First-principles data

| Formula | Symmetry | Method | Colour CIELAB (L*) | Colour CIELAB (a*) | Colour CIELAB (b*) | Colour CIELAB (C*) |
|---|---|---|---|---|---|---|
| tetragonal Sc$_4$NiAl$_3$ | P4/mmm | r2SCAN | 78 | 1 | 3 | 3 |
| hexagonal CaRh$_6$As$_4$ | P$\bar{6}$m2 | r2SCAN | 77 | -2 | -1 | 2 |
| tetragonal La$_3$Ni$_2$Si$_2$N$_3$ | I4/mmm | r2SCAN | 60 | -4 | -6 | 7 |
| tetragonal Hf$_4$ZrN$_4$ | I4/m | r2SCAN | 83 | -3 | 6 | 7 |
| trigonal CaAgAu$_2$Al$_2$ | P$\bar{3}$m1 | r2SCAN | 84 | -1 | 10 | 10 |
| rhombohedral Sr$_2$Pd$_2$Au$_{15}$ | R$\bar{3}$m | r2SCAN | 81 | 1 | 9 | 9 |
| Na4MgIn3 | P-4m2 | r2SCAN | 86 | 2 | -1 | 3 |
| tetragonal La$_3$PdIn$_{11}$ | P4/mmm | r2SCAN | 88 | -2 | 5 | 5 |
| monoclinic Pd$_3$Cu$_2$Zn$_4$ | C2/m | r2SCAN | 84 | 3 | 13 | 13 |
| monoclinic Y$_4$BiPTe$_2$ | P2/m | r2SCAN+rVV10 | 61 | -1 | -1 | 2 |
| cubic Ca$_3$Ni$_4$Sn$_4$ | I$\bar{4}$3m | r2SCAN | 74 | 2 | -1 | 3 |
| tetragonal BaAg$_2$Au$_2$ | I4/mmm | r2SCAN | 80 | -10 | 11 | 15 |
| tetragonal Hf$_2$Ga | I4/mcm | r2SCAN | 70 | 5 | -5 | 7 |
| orthorhombic Mg$_3$Ag$_2$Zn$_9$ | Immm | r2SCAN | 91 | 0.00 | 2 | 2 |
| hexagonal W$_2$N$_3$ | - | r2SCAN+rVV10 | 65 | 3 | -7 | 8 |
| orthorhombic TiCuB | Cmcm | r2SCAN | 76 | -1 | 2 | 2 |
| rhombohedral Y$_2$CBi | R$\bar{3}$m | r2SCAN | 77 | -2 | 2 | 3 |
| tetragonal MgMoRh$_6$ | P4/mmm | r2SCAN | 88 | 1 | -1 | 1 |
| Mg6NbGa12 | R-3 | r2SCAN | 90 | 1 | 1 | 1 |
| MgNb2Pd9 | P4/mmm | r2SCAN | 84 | -1 | 4 | 4 |
| rhombohedral Hf$_2$CuZn$_{16}$ | R3m | r2SCAN | 80 | 0.00 | 1 | 1 |
| orthorhombic Y$_4$PtS$_3$ | Cmmm | r2SCAN | 63 | 2 | 7 | 8 |
| Nb5ZnB2 | I4/mcm, no. 140 | r2SCAN | 78 | 2 | 0.00 | 2 |
| tetragonal AuInGa | P4/nmm | r2SCAN | 87 | -3 | -7 | 8 |
| rhombohedral La$_2$IrTe | R$\bar{3}$m | r2SCAN+rVV10 | 69 | 3 | -7 | 8 |
| PdZrTe3 | P21/m | r2SCAN+rVV10 | 71 | -3 | 3 | 4 |
| orthorhombic Ni$_5$B$_{16}$ | Pmma | r2SCAN | 73 | 0.00 | 3 | 3 |
| tetragonal ScMg$_2$Rh | P4mm | r2SCAN | 76 | 3 | 1 | 3 |
| hexagonal Th$_2$ScB$_6$C$_3$ | P6/mmm | r2SCAN | 70 | -2 | 6 | 6 |
| cubic Rh$_2$ZrGa | Fm$\bar{3}$m | r2SCAN | 70 | 11 | -5 | 12 |
| cubic BaAg$_4$Sn | F$\bar{4}$3m | r2SCAN | 87 | 0.00 | 5 | 5 |
| tetragonal Sr$_2$Pt$_3$AlSi$_4$ | P$\bar{4}$m2 | r2SCAN | 75 | 6 | 10 | 11 |